crystal	symmetry	functional	remark	result
Pt2S2ClF3	P1	rVV10	-	volume of the conventional unit cell (8 atoms) 149.9 Å³
ScHfIr2	C2/m	PET-MAD-S 1.6 (machine-learned potential)	-	volume of the conventional unit cell (8 atoms) 136.8 Å³
ilmenite TiFeO3	R-3	GGA-PBE	-	volume of the conventional unit cell (hexagonal axes, 30 atoms) 316.4 Å³
TaIrRhAl	R3m	HISS	-	volume of the conventional unit cell (hexagonal axes, 12 atoms) 177.7 Å³; volume per atom 14.80 Å³
NaBaN	P4/nmm	rev-vdW-DF2	-	volume of the conventional unit cell 114.4 Å³; number of atoms in the cell 6; volume per atom 19.06 Å³
Hf2PtZn	P4mm	MACE-MPA-0 (machine-learned potential)	-	volume of the conventional unit cell (Z = 1) 72.58 Å³
MgP3Te	P21	r2SCAN+rVV10	-	volume of the conventional unit cell (Z = 8) 1053 Å³
InGa3N2As2	Pm	r2SCAN meta-GGA	-	volume of the conventional unit cell 143.3 Å³; number of atoms in the cell 8
HfZr3	P6/mmm	r2SCAN meta-GGA	-	volume of the conventional unit cell 273.1 Å³; number of atoms in the cell 12; volume per atom 22.76 Å³
Na2AgIn3S6	C2/m	GGA-PBEsol	-	volume of the conventional unit cell (24 atoms) 482.4 Å³
half-Heusler niobium iron antimonide	-	revPBE+D3	-	volume of the conventional unit cell 201.8 Å³; number of atoms in the cell 12; volume per atom 16.82 Å³
CsCl3	Pnma	r2SCAN+rVV10	-	volume of the conventional unit cell 522.4 Å³; number of formula units Z 4
PbAs3	R-3m	r2SCAN+rVV10	-	volume of the conventional unit cell (hexagonal axes, Z = 6) 615.8 Å³
LiCu2VSe4	P-42m	r2SCAN meta-GGA	-	volume of the conventional unit cell 190.6 Å³; number of formula units Z 1; volume per atom 23.83 Å³
GaScO3	R3m	DFT-LDA	-	volume of the conventional unit cell (hexagonal axes, Z = 3) 167.5 Å³
LaGe2 (lanthanum digermanide)	Cmmm	r2SCAN meta-GGA	-	volume of the conventional unit cell 298.2 Å³; number of atoms in the cell 12; volume per atom 24.85 Å³
BPO4 (boron phosphate)	P1	GGA-PBEsol	-	volume of the conventional unit cell (18 atoms) 181.1 Å³
ilmenite nickel titanate	R-3	GGA-PBEsol	not the ground state	volume of the conventional unit cell (hexagonal axes, Z = 6) 293.7 Å³
rocksalt indium nitride	-	PBE+D3	-	volume of the conventional unit cell 104.1 Å³; number of formula units Z 4
cubic mercury telluride	F-43m	r2SCAN+D3(BJ)	-	volume of the conventional unit cell 279.3 Å³; number of formula units Z 4
MgHg3Se4	C2/m	r2SCAN meta-GGA	-	volume of the conventional unit cell 393.1 Å³; number of formula units Z 2
HgCd7Ga8P8S8	P1	r2SCANh	-	volume of the conventional unit cell 716.8 Å³; number of atoms in the cell 32; volume per atom 22.40 Å³
MgAs2	I4122	SCAN	-	volume of the conventional unit cell 288.6 Å³; number of atoms in the cell 12; volume per atom 24.05 Å³
La2Pd3Ge	R-3m	GGA-PBEsol	-	volume of the conventional unit cell (hexagonal axes, Z = 3) 348.1 Å³
Ga2In2As3Sb	P3m1	HISS	-	volume of the conventional unit cell 213.1 Å³; number of formula units Z 1
Ti3GeN2	P63/mmc	GGA-PBEsol	-	volume of the conventional unit cell 136.4 Å³; number of formula units Z 2
TaNb3C4	Pm-3m	r2SCAN meta-GGA	-	volume of the conventional unit cell 89.76 Å³; number of atoms in the cell 8; volume per atom 11.22 Å³
Co4GeSi3	R3	GGA-PBEsol	-	volume of the conventional unit cell (hexagonal axes) 263.3 Å³; number of formula units Z 3; volume per atom 10.97 Å³
InAlWO6	P-31c	r2SCAN+D3(BJ)-ATM	-	volume of the conventional unit cell (18 atoms) 196.4 Å³
ScAg2Al	Fm-3m	GGA-PBEsol	-	volume of the conventional unit cell (16 atoms) 275.8 Å³
K2InSn2Cl7	Imm2	r2SCAN+rVV10	-	volume of the conventional unit cell (Z = 2) 803.0 Å³
Zn4STe3	C2/m	PET-OMat-S (machine-learned potential)	-	volume of the conventional unit cell 362.8 Å³; number of formula units Z 2